Calculated properties

According to r2SCAN with HSE06 band edges, Ca on the Sn site in CaSnO₃ [R-3] (remark: further charges may be stable) has a no-phonon line energy for electron trapping by the defect in charge state -1 of 2.68 eV, a relaxation energy for electron capture in charge state -1 of 1.18 eV, an avg. phonon energy (e⁻ capture at q = -1) of 55 meV, a lower bound to the Huang-Rhys S factor for electron capture at a centre in charge state -1 of 21.3, a classical barrier for nonradiative electron capture in the -1 charge state of 0.47 eV and a PL peak position for radiative electron capture by the -1 charge state of 1.50 eV.
At the r2SCAN with HSE06 band edges level, a Eu-for-Pt substitution in Ta₂Pt₃Se₈ [Pbam] (at (0, 0, 0), Wyckoff 2a) shows a zero-phonon transition energy for hole capture by the q = 0 defect of 0.71 eV, a relaxation energy E_rel (hole capture, initial charge 0) of 0.07 eV, an emission maximum assuming radiative hole capture by a center of charge 0 of 0.64 eV and an emission FWHM at 300 K for hole capture in charge state 0 of 0.15 eV.
At the r2SCAN with HSE06 band edges level, P vacancy in InAl3P4 [P-43m] shows a zero-phonon transition energy for hole capture by the q = 0 defect of 1.63 eV, a relaxation energy E_rel (hole capture, initial charge 0) of 0.39 eV, a ⟨ħω⟩ (h⁺ capture, initial q = 0) of 27 meV, a lower bound to the Huang-Rhys S factor for hole capture at a centre in charge state 0 of 14.4, a classical activation barrier to radiationless hole capture at a centre of charge 0 of 1.00 eV and an emission maximum assuming radiative hole capture by a center of charge 0 of 1.24 eV.
At the r2SCAN with HSE06 band edges level, a Zn-for-Ga substitution in Ga₃O₃(PO₄) [R3m] (remark: further charges may be stable) shows a no-phonon line energy for electron trapping by the defect in charge state 0 of 3.56 eV, a relaxation energy for electron capture in charge state 0 of 1.34 eV, an avg. phonon energy (e⁻ capture at q = 0) of 57 meV, a lower bound to the Huang-Rhys S factor for electron capture at a centre in charge state 0 of 23.7, a classical barrier for nonradiative electron capture in the 0 charge state of 0.92 eV and a PL peak position for radiative electron capture by the 0 charge state of 2.22 eV.
According to r2SCAN with HSE06 band edges, a Ca vacancy in CaSc₂O₄ [Fd-3m] has a no-phonon line energy for electron trapping by the defect in charge state -1 of 3.93 eV, a relaxation energy for electron capture in charge state -1 of 1.21 eV, an avg. phonon energy (e⁻ capture at q = -1) of 60 meV, a lower bound to the Huang-Rhys S factor for electron capture at a centre in charge state -1 of 20.3, a classical barrier for nonradiative electron capture in the -1 charge state of 1.52 eV and a PL peak position for radiative electron capture by the -1 charge state of 2.72 eV.
According to r2SCAN with HSE06 band edges, In on Zn's site in AgZnAlF6 [P-31c] (remark: further charges may be stable) has a zero-phonon transition energy for hole capture by the q = -1 defect of 3.10 eV, a relaxation energy E_rel (hole capture, initial charge -1) of 1.52 eV, a ⟨ħω⟩ (h⁺ capture, initial q = -1) of 33 meV, a lower bound to the Huang-Rhys S factor for hole capture at a centre in charge state -1 of 46.8 and an emission maximum assuming radiative hole capture by a center of charge -1 of 1.58 eV.
At the r2SCAN with HSE06 band edges level, a F-for-Se substitution in Mg₂ZnSe₂S [Cmc2₁] shows a zero-phonon transition energy for hole capture by the q = 0 defect of 2.66 eV, a relaxation energy E_rel (hole capture, initial charge 0) of 1.16 eV, a ⟨ħω⟩ (h⁺ capture, initial q = 0) of 24 meV, a lower bound to the Huang-Rhys S factor for hole capture at a centre in charge state 0 of 48.2, a classical activation barrier to radiationless hole capture at a centre of charge 0 of 0.48 eV and an emission maximum assuming radiative hole capture by a center of charge 0 of 1.49 eV.
According to r2SCAN+rVV10 with HSE06 band edges, a Ho-for-In substitution in ZnIn₂TeSe₃ [P1] (at (0.26, 0.77, 0.51), Wyckoff 1a) has a no-phonon line energy for electron trapping by the defect in charge state +1 of 1.45 eV, a relaxation energy for electron capture in charge state +1 of 0.81 eV, a PL peak position for radiative electron capture by the +1 charge state of 0.64 eV and a full width at half maximum of the emission band at 300 K for electron capture at charge +1 of 0.49 eV.
According to r2SCAN with HSE06 band edges, a C-for-O substitution in H-type La₂Si₂O₇ [P-1] (Wyckoff site 2i, x = 0.3, y = 0.9, z = 0.98) (remark: further charges may be stable) has a no-phonon line energy for electron trapping by the defect in charge state 0 of 3.62 eV and a classical barrier for nonradiative electron capture in the 0 charge state of 0.01 eV.
According to r2SCAN with HSE06 band edges, Al on Zn's site in LiNbO3-type ZnTiO3 [R3c] (remark: further charges may be stable) has a zero-phonon transition energy for hole capture by the q = 0 defect of 3.81 eV, a relaxation energy E_rel (hole capture, initial charge 0) of 0.73 eV, a ⟨ħω⟩ (h⁺ capture, initial q = 0) of 79 meV, a lower bound to the Huang-Rhys S factor for hole capture at a centre in charge state 0 of 9.3, a classical activation barrier to radiationless hole capture at a centre of charge 0 of 3.21 eV and an emission maximum assuming radiative hole capture by a center of charge 0 of 3.07 eV.
At the DD-RSH-CAM level, interstitial Al in YAG (Y3Al5O12) [Ia-3d] (remark: further charges may be stable) shows a zero-phonon transition energy for hole capture by the q = +2 defect of 6.50 eV, a relaxation energy E_rel (hole capture, initial charge +2) of 2.37 eV, a ⟨ħω⟩ (h⁺ capture, initial q = +2) of 59 meV, a lower bound to the Huang-Rhys S factor for hole capture at a centre in charge state +2 of 40.3, a classical activation barrier to radiationless hole capture at a centre of charge +2 of 1.80 eV and an emission maximum assuming radiative hole capture by a center of charge +2 of 4.13 eV.
At the r2SCAN with HSE06 band edges level, interstitial Ge in Y4GeO8 [Pnma] (remark: further charges may be stable) shows a zero-phonon transition energy for hole capture by the q = +3 defect of 2.53 eV, a relaxation energy E_rel (hole capture, initial charge +3) of 1.74 eV, a ⟨ħω⟩ (h⁺ capture, initial q = +3) of 51 meV and a classical activation barrier to radiationless hole capture at a centre of charge +3 of 0.09 eV.
At the r2SCAN with HSE06 band edges level, a Si vacancy in Cd₃SiO₅ [P4/nmm] (remark: further charges may be stable) shows a zero-phonon transition energy for hole capture by the q = +1 defect of 1.52 eV, a relaxation energy E_rel (hole capture, initial charge +1) of 0.81 eV, a ⟨ħω⟩ (h⁺ capture, initial q = +1) of 77 meV, a lower bound to the Huang-Rhys S factor for hole capture at a centre in charge state +1 of 10.6, a classical activation barrier to radiationless hole capture at a centre of charge +1 of 0.15 eV and an emission maximum assuming radiative hole capture by a center of charge +1 of 0.70 eV.
At the r2SCAN+rVV10 with HSE06 band edges level, Mn on Ta's site in Tl3Cu3Ta2S8 [C2] shows a no-phonon line energy for electron trapping by the defect in charge state 0 of 1.34 eV, a relaxation energy for electron capture in charge state 0 of 0.47 eV, an avg. phonon energy (e⁻ capture at q = 0) of 37 meV, a classical barrier for nonradiative electron capture in the 0 charge state of 0.40 eV, a PL peak position for radiative electron capture by the 0 charge state of 0.87 eV and a full width at half maximum of the emission band at 300 K for electron capture at charge 0 of 0.40 eV.
According to r2SCAN with HSE06 band edges, a N-for-O substitution in ordered Hf₀.₈₇₅Ti₀.₁₂₅O₂ [P1] (at (0.88, 0.13, 0.76), Wyckoff 1a) (remark: further charges may be stable) has a no-phonon line energy for electron trapping by the defect in charge state 0 of 3.30 eV, a relaxation energy for electron capture in charge state 0 of 1.19 eV, an avg. phonon energy (e⁻ capture at q = 0) of 55 meV, a lower bound to the Huang-Rhys S factor for electron capture at a centre in charge state 0 of 21.8 and a PL peak position for radiative electron capture by the 0 charge state of 2.11 eV.
At the DD-RSH-CAM level, Ti on the Sr site in Ruddlesden–Popper Sr₃Ti₂O₇ [I4/mmm] (4e (0, 0, 0.18)) (remark: further charges may be stable) shows a zero-phonon transition energy for hole capture by the q = +1 defect of 3.66 eV, a relaxation energy E_rel (hole capture, initial charge +1) of 1.64 eV, a ⟨ħω⟩ (h⁺ capture, initial q = +1) of 59 meV, a lower bound to the Huang-Rhys S factor for hole capture at a centre in charge state +1 of 27.9, a classical activation barrier to radiationless hole capture at a centre of charge +1 of 0.63 eV and an emission maximum assuming radiative hole capture by a center of charge +1 of 2.03 eV.